Simulation summary

monoclinic Cr4OF11 (C2, monoclinic) by HSE => calculated energy gap 2.71 eV
orthorhombic Co2Pt2NiAl5 (Amm2, orthorhombic) by HSE => volume per atom 12.9 Å³/atom
monoclinic YNbO4, vacant O site, 8f site at (0.25, 0.47, 0.2), most favorable growth conditions for the defect by r2SCAN with HSE06 band edges (remark: further charges may be stable) => energy of formation for net charge +2 with the electron chemical potential at the VBM -5.48 eV, energy of formation for net charge +1 with the electron chemical potential at the VBM -2.20 eV, energy of formation for net charge 0 with the electron chemical potential at the VBM 1.64 eV, energy of formation for net charge -1 with the electron chemical potential at the VBM 6.30 eV
amorphous In2O3, Ru dopant on an In site by HSE (remark: this method missed its lab check; a learned potential made the glass; often inside a band) => σ of the vertical level E − EV over sites, q = +2 → +3 0.22 eV, σ of the vertical level E − EV over sites, q = +2 → +1 0.11 eV